DFT results

| Crystal | Space group | Method | Result |
|---|---|---|---|
| Bi3S3O2 | I4/mmm, #139 | r2SCAN+D3(BJ) | cell volume V 656.5 Å³; number of formula units Z 4 |
| hexagonal tungsten carbide | - | PET-MAD (a learned potential that was trained on r2SCAN), at its own relaxed structure and not DFT's | cell volume 21.06 Å³; number of formula units Z 1; volume per atom 10.53 Å³ |